BaRh2AsP (I4mm) by SOGGA => volume of the conventional unit cell (Z = 2) 196.1 Å³, volume per atom 19.61 Å³